Calculated properties

When MgZn$_2$In$_2$Se$_6$ in P1 ((100) biaxial strain, ε = +1%) is calculated with DFT (r2SCAN), the lowest optical phonon frequency at Γ (imaginary shown as negative) is 46.88 cm⁻¹.